DFT results

r2SCAN meta-GGA run on Na2CuScF7 (No. 62) finished: mass-specific isochoric heat capacity at 298 K = 0.823 J/(g K)
r2SCAN meta-GGA run on ordered In0.25Al0.75Sb0.25As0.75 (No. 1) finished: electron band mass = 0.14 m₀
r2SCAN meta-GGA run on Li2Ag3PuO6 (C2/m), at 300 K finished: median MFP of heat-carrying phonons = 40 nm, thermal-conductivity-weighted median phonon group velocity = 3.3 km s⁻¹, κ-weighted median phonon relaxation time = 13 ps
r2SCAN shifted to the HSE06 gap + spin-orbit coupling run on Rb2PbSnSb2 (P3m1) finished: n∞ = 3.53, optical permittivity ε_opt = 12.4, refractive index at 589 nm = 3.67, double refraction at long wavelengths = 0.663, optical birefringence at 589 nm = 1.063, energy at which direct absorption first reaches 1 per micrometre = 0.50 eV
r2SCAN meta-GGA run on ScTi2N2 (No. 12), (20-1) surface plane finished: surface formation energy = 1.66 J/m^2
r2SCAN+rVV10 run on Sr3SiO (Pnma) finished: Sr root mean square displacement (1D RMSD) at 0 K = 0.046 Å, Si root mean square displacement (1D RMSD) at 0 K = 0.060 Å, O root mean square displacement (1D RMSD) at 0 K = 0.061 Å
HSE06 hybrid DFT run on KPbSbBr6 (No. 163) finished: computed VBM–CBM gap = 3.44 eV
r2SCAN+rVV10 run on K4AuI3 (No. 65) finished: electron band mass = 0.64 m₀
r2SCAN meta-GGA run on Ag4ZnIn (No. 123) finished: ratio of absorption cross-section to particle volume for a small sphere suspended in water at wavelengths of 400 to 700 nm = 18 μm²/μm³, ratio of absorption cross-section to particle volume for a small sphere suspended in water at wavelengths of 700 to 1350 nm = 1.4 μm²/μm³
HSE06 hybrid DFT run on CuMg2InSe4 (No. 8), (110) surface plane, top layer Se, then Mg, Se and In, from the bulk band edges finished: conduction band minimum below the vacuum level = 4.04 eV
r2SCAN meta-GGA run on MgMnTiO4 (Imma) finished: enthalpy of formation = -2.80 eV/atom
r2SCAN meta-GGA run on CrZr3S6 (No. 148) finished: bulk modulus = 57 GPa
HSE06 + spin-orbit coupling run on AgPF6 (No. 225), hole transport (remark: The holes are so heavy that they may hop rather than move in bands, which the calculation assumes) finished: S at carrier concentration 1e+18 cm⁻³ and T = 600 K = 863 uV/K, S at carrier concentration 1e+19 cm⁻³ and T = 600 K = 664 uV/K, S at carrier concentration 1e+20 cm⁻³ and T = 600 K = 466 uV/K, S at carrier concentration 1e+21 cm⁻³ and T = 600 K = 266 uV/K
r2SCAN+rVV10 run on VW2Se4S2 (No. 156) finished: DOS at EF with SOC = 0.14 per eV per atom
r2SCAN + spin-orbit coupling run on Bi2CuMnO6 (C2/m) finished: m_orb(Cu) for M ∥ b = 0.023 μB, m_orb(Mn) for M ∥ b = -0.023 μB, Cu orbital moment for magnetization along [0.38 0 1] = 0.029 μB, Mn orbital moment for magnetization along [0.38 0 1] = -0.030 μB
r2SCAN meta-GGA run on rocksalt MgTe finished: magnetization M = 0.00 μB/atom
r2SCAN meta-GGA run on SrPd2Ga3 (No. 191) finished: enthalpy of formation = -0.65 eV/atom
r2SCAN meta-GGA run on Fe3Al2Si3 (P-1), at 300 K finished: force from third-order IFCs as % of that from second-order IFCs at classical thermal displacements = 12, four-phonon percentage of the total scattering rate of heat-carrying phonons = 3, percentage of lattice thermal conductivity from wave-like tunnelling = 4
r2SCAN meta-GGA run on Ag3CuIn (No. 62) finished: enthalpy of formation = 0.01 eV/atom
r2SCAN meta-GGA run on InB3NP3 (Pm) finished: crystal density = 3.926 g/cm³, mean nearest-neighbour distance = 1.885 Å, lattice constant a = 5.714 Å, lattice parameter b = 2.669 Å, lattice constant c = 7.441 Å, angle β between the conventional lattice vectors a and c = 108.7 °
r2SCAN meta-GGA run on K2GeOS2 (No. 14) finished: crystal density = 2.58 g/cm³, decomposition energy (negative if stable) = -9 meV per atom, energy of cohesion = 3.81 eV/atom
r2SCAN meta-GGA run on Fe7Ni16B6 (F-43m) finished: volume per atom = 9.8 Å³ per atom
r2SCAN meta-GGA run on Zr2AgN (No. 63) finished: bulk modulus = 145 GPa
optB86b-vdW run on MgCo4Zn3 (P4/mmm) finished: magnetization M = 0.56 μB/atom